Task: estimate the DFT-r2SCAN result for the cesium germanide Cs$_5$Ge$_3$ [P1, no. 1] (remark: the magnetic order is undecided).
Answer: magnetic moment 0.45 μB/formula unit

Task: estimate the r2SCAN+rVV10 result for CsSiPTe [C2].
Answer: magnetic moment 0.00 μB/formula unit

Task: estimate the DFT-PBEsol result for the Mn-Au compound Mn$_5$Au$_7$ [C2/m, no. 12] (remark: another spin order may be lower).
Answer: magnetic moment 19.98 μB/formula unit

Q: What does DFT-HSE06 give for the Mg-Ti-Al compound Mg$_2$TiAl [F222, no. 22] (remark: another spin order may be lower)?
A: The magnetic moment is 2.93 μB/formula unit.

Task: estimate the r2SCAN+rVV10 result for NiHfS3 [C2/m].
Answer: magnetic moment 0.00 μB/formula unit

Task: estimate the DFT-r2SCAN result for Cs4AgGaTe4 [I222].
Answer: magnetic moment 0.00 μB/formula unit

Task: estimate the DFT-r2SCAN result for FeB$_2$O$_4$ [Pbcn, no. 60] (remark: the magnetic order is undecided).
Answer: magnetic moment 0.00 μB/formula unit

Task: estimate the DFT-r2SCAN result for the titanium vanadium nitride TiVN$_2$ [Fd$\bar{3}$m, no. 227].
Answer: magnetic moment 0.00 μB/formula unit